Calculated properties

| formula | space group | case | functional | remark | result |
|---|---|---|---|---|---|
| (FeₓRh₁₋ₓ)₂MnAl (x = 0.75) | I4mm | random mixed crystal | r2SCAN | - | average magnitude of the local Fe spin moment (atomic spheres) 2.61 μB; average magnitude of the local Rh spin moment (atomic spheres) 0.07 μB; average magnitude of the local Mn spin moment (atomic spheres) 3.47 μB |
| Nb0.75W0.25S2 | R3m | random alloy | r2SCAN+rVV10 | The cell didn't keep the structure that is given, since the atoms of one kind of site moved 0.49 Å together, its atoms lie 0.40 Å (rms) from their sites and it was strained by 18%, so its values are those of a distorted form | average magnitude of the local Nb spin moment (atomic spheres) 0.18 μB; average magnitude of the local W spin moment (atomic spheres) 0.05 μB |
| MnₓZn₁₋ₓNi (x = 0.233) | Pm3̄m | random mixed crystal | r2SCAN | The cell didn't keep the structure that is given, since it was strained by 9%, so its values are those of a distorted form | average magnitude of the local Mn spin moment (atomic spheres) 3.66 μB; average magnitude of the local Ni spin moment (atomic spheres) 0.25 μB |
| MnₓSc₁₋ₓCoSi (x = 0.75) | Pnma | random mixed crystal | r2SCAN | - | average magnitude of the local Mn spin moment (atomic spheres) 3.48 μB; average magnitude of the local Sc spin moment (atomic spheres) 0.12 μB; average magnitude of the local Co spin moment (atomic spheres) 0.63 μB; average magnitude of the local Si spin moment (atomic spheres) 0.07 μB |